Simulation summary

Task: estimate the r2SCAN result for ZrCu2As2 (P-3m1, #164).
Answer: maximum ρλ over the transport axes 53.4 ×10⁻¹⁶ Ω m²

Task: estimate the HSE06 result for a native hydrogen interstitial (H_i) in kieserite (MgSO4·H2O).
Answer: (-/+) level relative to the valence band maximum 4.13 eV and (-/+) level's depth below the conduction band minimum 3.54 eV

Task: estimate the DD-r2SCANH result for scandium trifluoride (P222_1, #17).
Answer: excess of the smallest direct bandgap over the fundamental bandgap at the DD-r2SCANH level 0.05 eV

Q: What does r2SCAN give for NiAuZn (Cm, #8)?
A: The volume-normalized absorption cross section of a small nanosphere in water (400–700 nm) is 16 μm²/μm³ and the volume-normalized absorption cross section of a small nanosphere in water (700–1350 nm) is 4.7 μm²/μm³.

Task: estimate the r2SCAN result for Y2CoIr3P4 (P-4m2, #115).
Answer: average QTAIM atomic volume of Y 14.2 Å³, average QTAIM atomic volume of Co 12.6 Å³, average QTAIM atomic volume of Ir 19.2 Å³ and average QTAIM atomic volume of P 14.8 Å³

Task: estimate the r2SCAN+rVV10 result for La8Ir3PTe4 (R-3m, #166).
Answer: calculated band gap with SOC 0.00 eV

Q: What does DD-RSH-CAM give for MgZn2C3N6 (C2/m, #12)?
A: The calculated VBM–CBM gap is 5.14 eV.

Q: What does PBEsol give for BaPdZn2Si (I4mm, #107)?
A: The average DOS within approximately ±0.2 eV of the Fermi level is 0.463 states/eV per atom.